Q: What does PBEsol give for IrMoO5 [Amm2]?
A: The cell volume is 180.9 Å³ and the number of atoms in the cell is 14.

Task: estimate the LDA result for alpha-Ga2O3.
Answer: cell volume (hexagonal axes, Z = 6) 281.3 Å³

Q: What does r²SCAN give for CaMg2P2O8 [P-3]?
A: The cell volume is 173.8 Å³ and the number of formula units Z is 1.

Task: estimate the r²SCAN result for TaNb8O [Immm].
Answer: cell volume (20 atoms) 337.8 Å³ and volume per atom 16.89 Å³

Task: estimate the LDA result for MgCdHg4Te6 [P3m1].
Answer: cell volume 405.1 Å³, number of atoms in the cell 12 and volume per atom 33.76 Å³

Task: estimate the r²SCAN result for NaMgSiF7 [Imma].
Answer: cell volume (Z = 4) 506.8 Å³ and volume per atom 12.67 Å³

Task: estimate the r²SCAN+U result for CrSnAsO6 [P4_2nm].
Answer: cell volume 186.1 Å³ and number of atoms in the cell 18

Q: What does SevenNet-0 (machine-learned potential) give for La2GaGe3 [C2] (remark: doubtful: it relaxed to a cell whose proportions differ from the given one's by over 8%)?
A: The cell volume (Z = 2) is 287.7 Å³.